DFT results

compound & symmetry & theory & result \\
\hline
willemite-II silicon nitride & - & PW91 & volume of the conventional unit cell (Z = 4) 272.8 Å³ \\
Mo1 Ta3 & P2$_1$/m & PET-OMAD-S (machine-learned potential) & volume of the conventional unit cell 136.0 Å³; number of atoms in the cell 8; volume per atom 17.01 Å³ \\
Cr1 O2 Sn1 & P6$_3$/mmc & HISS & volume of the conventional unit cell (8 atoms) 104.4 Å³; volume per atom 13.05 Å³ \\
Tb3Fe5O12 & Ia-3d & r2SCAN+rVV10 & volume of the conventional unit cell (160 atoms) 1877 Å³ \\
Ga2 S2 Te1 & I4$_1$md & PET-OMAD-S (machine-learned potential) & volume of the conventional unit cell 502.0 Å³; number of atoms in the cell 20 \\
InAl2Ga3N6 & P1 & LDA & volume of the conventional unit cell 136.5 Å³; number of formula units Z 1 \\
Sr3Bi2O4Te2 & R-3m & rVV10 & volume of the conventional unit cell (hexagonal axes, 33 atoms) 740.1 Å³ \\
Cs2PdC2 & P-3m1 & r2SCAN+rVV10 & volume of the conventional unit cell 143.2 Å³; number of formula units Z 1 \\
FeB-type zirconium monosilicide & - & vdW-DF-cx & volume of the conventional unit cell 140.1 Å³; number of formula units Z 4 \\
Re2 U1 & Cmcm & r2SCAN & volume of the conventional unit cell 436.8 Å³; number of formula units Z 8 \\
As4 Mn1 & C2/m & r2SCAN & volume of the conventional unit cell (Z = 2) 212.6 Å³ \\
WCrB4 & P6/mmm & r2SCAN & volume of the conventional unit cell (Z = 1) 50.10 Å³; volume per atom 8.350 Å³ \\
ScNb2O6 & P21/c & PBEsol & volume of the conventional unit cell 210.9 Å³; number of atoms in the cell 18; volume per atom 11.72 Å³ \\
Co2 Ga9 Gd2 Ru3 & I4/mmm & r2SCAN & volume of the conventional unit cell 494.7 Å³; number of atoms in the cell 32; volume per atom 15.46 Å³ \\
Cu1 Ir1 & P-3m1 & PBE & volume of the conventional unit cell (4 atoms) 54.31 Å³; volume per atom 13.58 Å³ \\
LaRh4Ge & P-6m2 & r2SCAN & volume of the conventional unit cell (6 atoms) 104.8 Å³ \\
Mg1 Sn1 Te4 Zn2 & I-4 & BEEF-vdW & volume of the conventional unit cell 567.0 Å³; number of formula units Z 2; volume per atom 35.44 Å³ \\
Th2In & I4/mcm & r2SCAN & volume of the conventional unit cell 369.7 Å³; number of atoms in the cell 12 \\
Mo2 N3 Ni1 & P6$_3$/mmc & r2SCAN & volume of the conventional unit cell (Z = 2) 115.8 Å³ \\
Nb1 Ta2 W3 & Cmmm & HISS+SOC & volume of the conventional unit cell (12 atoms) 200.5 Å³ \\
F6 K1 Sc1 Tl2 & I4/m & r2SCAN & volume of the conventional unit cell 359.8 Å³; number of atoms in the cell 20 \\
Cr2 Cs1 F6 & C2/m & r2SCAN+U & volume of the conventional unit cell 579.2 Å³; number of atoms in the cell 36 \\
SrSm3Ni2O8 & Amm2 & PBE+U & volume of the conventional unit cell 355.6 Å³; number of atoms in the cell 28; volume per atom 12.70 Å³ \\
Cd4 Mg1 O8 Zn3 & Pm & r2SCAN & volume of the conventional unit cell 223.8 Å³; number of formula units Z 1; volume per atom 13.99 Å³ \\
24R-SiC & R3m & PET-OMat-S+D3(BJ) (machine-learned potential) & volume of the conventional unit cell (hexagonal axes) 492.6 Å³; number of atoms in the cell 48 \\
Se (selenium) & R-3 & r2SCAN+rVV10 & volume of the conventional unit cell (hexagonal axes, 18 atoms) 489.4 Å³ \\
bcc antimony & - & r2SCAN+rVV10 & volume of the conventional unit cell (2 atoms) 53.02 Å³ \\
Hg2 Mg2 S5 Zn1 & R3m & r2SCAN+D4 & volume of the conventional unit cell (hexagonal axes) 691.7 Å³; number of formula units Z 3 \\
BaTi3N4 & P4/nmm & r2SCAN & volume of the conventional unit cell 208.6 Å³; number of formula units Z 2 \\
Cd1 Pd5 & C2/m & PBEsol & volume of the conventional unit cell 181.7 Å³; number of formula units Z 2 \\
Co9 Hf1 Ti1 V1 & R3m & PBE & volume of the conventional unit cell (hexagonal axes, 36 atoms) 428.4 Å³ \\
ordered Ge$_{0.5}$Sn$_{0.5}$S$_{0.5}$Se$_{1.5}$ & P1 & rev-vdW-DF2 & volume of the conventional unit cell (6 atoms) 143.7 Å³ \\